Simulation summary

| compound | space group | method | unit cell volume (24 atoms) [Å³] |
|---|---|---|---|
| Hf2Ta3MoC6 | Cm | MACE-MPA-0 (machine-learned potential) | 275.6 |